{"compound": "Al6Se7", "space_group": "P2_1/m", "method": "DFT (PBE)", "volume of the unit cell [Å³]": 564.3, "number of formula units Z": 2}